DFT results

We ran rVV10 on Al5N4 [R-3m, No. 166] and found that its ΔE_f is -1.02 eV/atom. We ran hybrid DFT (HSE06) on a neutral calcium vacancy in CaZnSi [P63/mmc, No. 194] (simulation box of 54 atoms) (remark: doubtful) and found that its density of states within about 0.4 eV of the Fermi energy is 0.154 states/eV per atom. When Cu3CoS4 [I-42m, No. 121] is calculated with DFT (r2SCAN), the volume-specific absorption cross-section σ_abs/V of a small sphere in H₂O (400–700 nm) is 45 μm²/μm³ and the volume-specific absorption cross-section σ_abs/V of a small sphere in H₂O (700–1350 nm) is 13 μm²/μm³. When Nb2RhPd6 [C2/m, No. 12] is calculated with DFT (r2SCAN), the volume per atom is 15.2 Å³ per atom. We ran r²SCAN+rVV10 on Pb3SeO6 [R-3, No. 148] and found that its volume per atom is 14.4 Å³ per atom. We ran DFT (r2SCAN) on SrPtSn [C2/m, No. 12] and found that its L* is 75, its CIELAB a* is 0.00, its CIELAB b* (+ yellow, − blue) is 10 and its C* value in CIELAB color space is 10. When a neutral hafnium vacancy in HfBr2I2 [P2/c, No. 13] (simulation box of 30 atoms) is calculated with r²SCAN+D3(BJ), the mean radial shift ⟨Δr⟩ of the defect's first neighbours (negative if inward) is -0.468 Å and the largest displacement magnitude among host-lattice atoms is 1.868 Å. We ran r²SCAN+rVV10 on monolayer SnSe2 on a Pt(100) electrode (remark: the sheet didn't stay whole) and found that its rigid work of separation is 3.46 J/m2, its interfacial separation d_int is 1.86 Å, its work function Φ of the contact is 5.82 eV and its vacuum-level shift ΔE_vac upon sheet adsorption is -0.583 eV. When Sr3Al5 [P63/mmc, No. 194] is calculated with DFT (r2SCAN), the volume-specific absorption cross-section σ_abs/V of a small sphere in H₂O (400–700 nm) is 17 μm²/μm³ and the volume-specific absorption cross-section σ_abs/V of a small sphere in H₂O (700–1350 nm) is 6.0 μm²/μm³. We ran DFT (r2SCAN) on Sc2AgC [R-3m, No. 166] and found that its bare intraband plasma frequency ħω_p is 3.44 eV, its minimum unscreened plasma energy over polarizations is 2.42 eV, its energy of the lowest plasmon mode is 7.32 eV, its solar-weighted absorptance of an optically thick sample is 52 %, its visible light transmittance of a 10 nm film is 34 % and its spectral extent of optical hyperbolicity is 0.00 eV. We ran DFT (r2SCAN) on the (120) surface of Ti4MnGaAl2 [Pmmm] and found that its surface formation energy is 1.96 J/m2. When Ba2Ag2Al3 [C2/m] is calculated with DFT (r2SCAN), the ε″ (interband, 0.5 eV) is 33, the ε″ (interband, 0.75 eV) is 31, the ε″ (interband, 1 eV) is 28, the ε″ (interband, 1.25 eV) is 20, the ε″ (interband, 1.5 eV) is 18 and the ε″ (interband, 2 eV) is 9.7. We ran r²SCAN+rVV10 with HSE06 band edges on the CuAl(001)/tetragonal PbTiO3(100) contact (remark: this method failed a lab check: a barrier's change between two metals on one substrate) and found that its electron injection barrier is 0.277 eV and its hole injection barrier is 2.58 eV. When YScGe2O7 [C2] (at 300 K) is calculated with DFT (r2SCAN), the v_median of heat-carrying phonons is 2.9 km s⁻¹. When Ga2GeO5 [Pnnm, No. 58] is calculated with DFT (r2SCAN), the bulk elastic modulus is 132 GPa. When C6H8N2O [P21/c, No. 14] is calculated with r²SCAN+rVV10, the principal component of the electric field gradient at the oxygen site is -12.6 ×10²¹ V/m², the asymmetry parameter of the electric field gradient at O is 0.75, the magnitude of the O quadrupole coupling constant is 7.78 MHz and the highest O NQR frequency is 2.15 MHz.